Calculated properties

We ran HSE06 on B2 RuTi in Pm-3m, #221 and found that its unit cell volume is 28.56 Å³, its number of atoms in the cell is 2 and its volume per atom is 14.28 Å³.
We ran PBEsol on CaNi4Si2 in I4/mcm, #140 and found that its unit cell volume is 369.8 Å³, its number of formula units Z is 4 and its volume per atom is 13.21 Å³.
When Cs4HClBr2 in P2/m is calculated with LDA, the unit cell volume (8 atoms) is 310.7 Å³.
We ran HSE06 on Cu2HgS3SiTe in Cm, #8 and found that its unit cell volume (16 atoms) is 345.0 Å³.
When Al5N4P in Imm2, #44 is calculated with AM05, the cell volume V (Z = 2) is 238.3 Å³.
When AlCoRuZr in F-43m, #216 is calculated with rev-vdW-DF2, the cell volume is 232.8 Å³ and the number of formula units Z is 4.
When Fe4Nb3P4Zr in Pm, #6 is calculated with r2SCAN, the cell volume (12 atoms) is 154.4 Å³.
We ran SCAN on ordered AlP0.6Sb0.4 in I-4m2, #119 and found that its cell volume (20 atoms) is 473.6 Å³ and its volume per atom is 23.68 Å³.
We ran HSE12s on D019 Fe3Sn (remark: doubtful: the cells may be in different spin or electronic states, so their differences needn't come from the stated change) and found that its unit cell volume is 124.8 Å³ and its number of formula units Z is 2.
When KFeO2 in Pbca is calculated with vdW-DF3-opt2, the unit-cell volume (Z = 16) is 970.9 Å³.
When Cl6CsMoNa in P312, #149 is calculated with HSE06, the conventional cell volume (Z = 1) is 314.1 Å³ and the volume per atom is 34.90 Å³.
When Cs2I6LuNa in Fm-3m, #225 is calculated with r2SCAN+rVV10, the unit cell volume (40 atoms) is 1735 Å³.
When MnO5PdSr2 in P4/mmm, #123 is calculated with r2SCAN, the unit cell volume is 113.1 Å³ and the number of formula units Z is 1.
We ran PBEsol on stannite Cu2GeTe4Zn and found that its cell volume V is 427.6 Å³ and its number of atoms in the cell is 16.
We ran BEEF-vdW on Al4Cr3Cu4W in I4mm, #107 and found that its volume of the conventional unit cell (Z = 2) is 317.2 Å³.
We ran r2SCAN+rVV10 on Cu2Sb2Se5 in C2/m, #12 and found that its conventional cell volume is 441.7 Å³, its number of atoms in the cell is 18 and its volume per atom is 24.54 Å³.
When Zr11Te8 in P2/m is calculated with r2SCAN+rVV10, the cell volume V (38 atoms) is 1024 Å³.
When CuGaZr4 in I422, #97 is calculated with PET-OMAD-S (machine-learned potential), the unit cell volume is 228.6 Å³ and the number of atoms in the cell is 12.
We ran r2SCAN+rVV10 on Sr5Te6Y in C2/m, #12 and found that its unit cell volume is 844.1 Å³, its number of atoms in the cell is 24 and its volume per atom is 35.17 Å³.
We ran r2SCAN on CoRh2Sb in I4/mmm, #139 and found that its cell volume is 116.5 Å³ and its number of atoms in the cell is 8.
When C3ClSTa4 in R3m, #160 is calculated with r2SCAN, the conventional cell volume (hexagonal axes) is 378.5 Å³ and the number of atoms in the cell is 27.
We ran r2SCAN+D4 on bismuth diselenide (BiSe2) in C2/m, #12 and found that its conventional cell volume is 675.6 Å³ and its number of formula units Z is 8.
When CrIr3 in Pm-3m is calculated with WC, the unit-cell volume (4 atoms) is 54.28 Å³.
When thallium manganese chloride (TlMnCl3) in R-3c, #167 is calculated with r2SCAN+U, the unit cell volume (hexagonal axes) is 759.0 Å³ and the number of atoms in the cell is 30.